DFT results

At the r²SCAN level, CaIr₂Be₂ (P4/nmm, tetragonal) shows a theoretical density of 10.03 g/cm3, a cohesive energy of 5.21 eV/atom and a DOS at EF of 0.57 per eV per atom.
At the r2SCAN+U level, BaCoF₄ (I4₁/a, tetragonal) shows a theoretical density of 4.51 g/cm3. Experiment gives BaCoF4 (Cmc21) a density of 4.98 g/cm³ (single crystal).
At the r2SCAN+rVV10 level, Na₃ScI₂Br₄ (C2/c, monoclinic) shows a theoretical density of 3.63 g/cm3, a decomposition energy (negative if stable) of 25 meV atom⁻¹ and a cohesive energy of 3.35 eV/atom.
At the r2SCAN+rVV10 level, Na₅CuO₂Se (P4/mmm, tetragonal) shows a theoretical density of 2.84 g/cm3, a decomposition energy (negative if stable) of -23 meV atom⁻¹ and a cohesive energy of 3.30 eV/atom.
At the r2SCAN+rVV10 level, KCdBi (P4/nmm, tetragonal) shows a theoretical density of 6.04 g/cm3, a decomposition energy (negative if stable) of 6 meV atom⁻¹, a cohesive energy of 2.02 eV/atom and a DOS at EF of 0.07 per eV per atom.
According to r²SCAN, Lu₂CdTiO₆ (R3, rhombohedral) has a theoretical density of 8.02 g/cm3 and a cohesive energy of 6.26 eV/atom.
According to r2SCAN+U, Cs₂MgMnF₆ (Fm-3m, cubic) has a theoretical density of 4.94 g/cm3 and a decomposition energy (negative if stable) of 23 meV atom⁻¹.
According to GGA-PBEsol, B3As2Bi (P3m1) has a theoretical density of 6.893 g/cm3, an average nearest-neighbor distance of 2.097 Å, a unit-cell edge length a of 3.537 Å, a cell length c of 8.700 Å and a mean distance d_avg of the 4 nearest atoms from the Bi site of 2.276 Å.
According to r²SCAN, Ti2C (R-3m) has a theoretical density of 4.52 g/cm3, a decomposition energy (negative if stable) of 15 meV atom⁻¹, a cohesive energy of 6.39 eV/atom and a DOS at EF of 0.67 per eV per atom.
According to r²SCAN, Ba2SrTeO6 (R-3) has a theoretical density of 6.12 g/cm3, a decomposition energy (negative if stable) of -45 meV atom⁻¹ and a cohesive energy of 5.08 eV/atom.
At the r²SCAN level, HfZrB₂O (R3m, rhombohedral) shows a theoretical density of 9.42 g/cm3, a decomposition energy (negative if stable) of 109 meV atom⁻¹, a cohesive energy of 7.15 eV/atom and a DOS at EF of 0.16 per eV per atom.
At the r²SCAN level, Ta₂Ni₂Ru (I4/mmm, tetragonal) shows a theoretical density of 13.77 g/cm3, a cohesive energy of 6.65 eV/atom and a DOS at EF of 0.65 per eV per atom.
At the r2SCAN+D4 level, AuCl (P4₂/ncm, tetragonal) shows a theoretical density of 7.75 g/cm3 and a decomposition energy (negative if stable) of 10 meV atom⁻¹. As measured, AuCl (I41/amd) has a density of 7.8 g/cm³ (293 K, pycnometry).
At the r²SCAN level, Li₂PdH₂ (I4/mmm, tetragonal) shows a theoretical density of 4.14 g/cm3, a decomposition energy (negative if stable) of -38 meV atom⁻¹ and a DOS at EF of 0.07 per eV per atom.
According to r2SCAN+rVV10, TlI-type SnS has a theoretical density of 5.25 g/cm3, a decomposition energy (negative if stable) of 23 meV atom⁻¹ and a cohesive energy of 3.77 eV/atom. Measurements on SnS (Pnma) find a cohesive energy of 682 kJ/mol (heats of formation). Measurements on SnS (orthorhombic, Pnma) find a density of 5.08 g/cm³.
At the r²SCAN level, LiRuGe (P4/nmm, tetragonal) shows a theoretical density of 6.05 g/cm3, a cohesive energy of 4.17 eV/atom and a DOS at EF of 0.48 per eV per atom.